| Crystal | Space group | Theory | Remark | Result | measured |
|---|---|---|---|---|---|
| VTe3 | P2_1/c | r2SCAN+rVV10 | - | energy above hull 55 meV/atom; cohesive energy 3.47 eV/atom; density 6.30 g/cm³; formation energy with spin-orbit coupling -0.351 eV/atom | - |
| C18H15ClN2 | P-1 | r2SCAN+rVV10 | - | energy above hull 214 meV/atom; cohesive energy 5.15 eV/atom; density 1.38 g/cm³ | - |
| C16H12ClFO2S | P-1 | r2SCAN+rVV10 | - | energy above hull 248 meV/atom; cohesive energy 5.08 eV/atom; density 1.65 g/cm³ | - |
| Pb2ScSbO6 (lead scandium antimonate) | C2/c | r²SCAN | - | energy above hull 22 meV/atom; cohesive energy 4.98 eV/atom; density 8.42 g/cm³; formation energy with spin-orbit coupling -1.985 eV/atom | - |
| C9H11N3O3S2 | P-1 | r2SCAN+rVV10 | - | energy above hull 263 meV/atom; cohesive energy 4.64 eV/atom; density 1.69 g/cm³ | - |
| NaLiZn2F8 | C2/m | r²SCAN | - | energy above hull 46 meV/atom; cohesive energy 3.35 eV/atom; density 3.71 g/cm³ | - |
| Li2TlPS4 | I-42m | r²SCAN | - | energy above hull 6 meV/atom; cohesive energy 3.44 eV/atom; density 3.60 g/cm³; formation energy with spin-orbit coupling -0.869 eV/atom | - |
| (NH4)2SO4 (sulphate of ammonia) | Pnma | r2SCAN+rVV10 | - | energy above hull 6 meV/atom; cohesive energy 3.76 eV/atom; density 1.82 g/cm³ | density 1.765 g/cm³ (mascagnite, calculated from X-ray cell) |
| Ce2H2I3Cl | P3m1 | r2SCAN+rVV10 | - | energy above hull 5 meV/atom; cohesive energy 3.96 eV/atom; density 5.33 g/cm³; formation energy with spin-orbit coupling -1.568 eV/atom | - |
| Ca3PbF2 | Cmcm | r²SCAN | - | energy above hull 5 meV/atom; cohesive energy 4.28 eV/atom; density 4.37 g/cm³; formation energy with spin-orbit coupling -2.480 eV/atom | - |
| Mg2GaCr3S8 | R-3m | r²SCAN | - | energy above hull 28 meV/atom; cohesive energy 4.06 eV/atom; density 3.31 g/cm³ | - |
| RhClF8 | P-1 | r2SCAN+rVV10 | - | energy above hull 0.0 meV/atom; cohesive energy 2.67 eV/atom; density 3.61 g/cm³ | - |
| InTi4Te8 | R3m | r2SCAN+rVV10 | - | energy above hull 19 meV/atom; cohesive energy 4.03 eV/atom; density 5.94 g/cm³; formation energy with spin-orbit coupling -0.762 eV/atom | - |
| K2NaScI6 | R3 | r2SCAN+rVV10 | - | energy above hull 28 meV/atom; cohesive energy 3.11 eV/atom; density 3.79 g/cm³; formation energy with spin-orbit coupling -1.503 eV/atom | - |
| La3MoO7 | Cmcm | r2SCAN+U | - | energy above hull 19 meV/atom; density 6.26 g/cm³ | - |
| NaDySeS | R3m | r²SCAN | 4f levels left out | energy above hull 5 meV/atom; density 5.13 g/cm³ | - |
| Ca2[B3O3(OH)6](OH)·3H2O | P-1 | r²SCAN | - | energy above hull 2 meV/atom; cohesive energy 4.68 eV/atom; density 2.25 g/cm³ | - |
| AgAuBr2Cl2 | C2/c | r2SCAN+rVV10 | - | energy above hull 0.0 meV/atom; cohesive energy 2.53 eV/atom; density 5.74 g/cm³; formation energy with spin-orbit coupling -0.439 eV/atom | - |
| La3AgGeS7 | P6_3 | r²SCAN | - | energy above hull 0.0 meV/atom; cohesive energy 5.04 eV/atom; density 4.86 g/cm³ | density 4.966 g/cm³ (hexagonal, calculated from X-ray cell) |
| PrMoO4Cl | P21/c | r²SCAN | 4f levels left out | energy above hull 0.0 meV/atom; density 5.05 g/cm³ | - |
| C12H16AuNS | P-1 | r2SCAN+rVV10 | - | energy above hull 153 meV/atom; cohesive energy 4.61 eV/atom; density 2.25 g/cm³; formation energy with spin-orbit coupling -0.041 eV/atom | - |
| ZnMn2O4 | I41/a | r2SCAN+U | - | energy above hull 19 meV/atom; density 5.30 g/cm³ | ZnMn2O4 (hetaerolite, tetragonal, I41/amd): density 5.18 g/cm³ (specific gravity of mineral) |
| NH3BH3 (amminetrihydridoboron) | Cmc2_1 | r2SCAN+rVV10 | - | energy above hull 47 meV/atom; cohesive energy 3.45 eV/atom; density 0.86 g/cm³ | NH3BH3 (tetragonal (high-temperature), I4mm): density 0.74 g/cm³ (from X-ray cell) |
| Rb5TaS4F2 | Amm2 | r2SCAN+rVV10 | - | energy above hull 67 meV/atom; cohesive energy 4.12 eV/atom; density 3.42 g/cm³; formation energy with spin-orbit coupling -1.904 eV/atom | - |
| KCeF4 | Pnma | r2SCAN+U | - | energy above hull 0.0 meV/atom; density 4.56 g/cm³ | - |
| Tl2GeIBr3 | I4mm | r2SCAN+rVV10 | - | energy above hull 45 meV/atom; cohesive energy 2.80 eV/atom; density 5.77 g/cm³; formation energy with spin-orbit coupling -0.646 eV/atom | - |
| Sn3WO6 | C2/c | r2SCAN+rVV10 | - | energy above hull 35 meV/atom; cohesive energy 5.39 eV/atom; density 6.50 g/cm³; formation energy with spin-orbit coupling -1.783 eV/atom | - |
| TlHg2UBr6 | Fm-3m | r2SCAN+U | - | energy above hull 180 meV/atom; density 5.23 g/cm³ | - |
| CsTlAgI3 | P21/m | r2SCAN+rVV10 | - | energy above hull 36 meV/atom; cohesive energy 2.68 eV/atom; density 5.35 g/cm³; formation energy with spin-orbit coupling -0.871 eV/atom | - |
| RaSrBr4 | R-3m | r2SCAN+rVV10 | - | energy above hull 36 meV/atom; cohesive energy 4.03 eV/atom; density 4.79 g/cm³; formation energy with spin-orbit coupling -2.430 eV/atom | - |
| CaIn2CrF6 | Pmmn | r2SCAN+U | - | energy above hull 123 meV/atom; density 4.33 g/cm³ | - |
| MnGeTeO6 | P312 | r2SCAN+U | - | energy above hull 0.0 meV/atom; density 5.71 g/cm³; formation energy with spin-orbit coupling -1.659 eV/atom | - |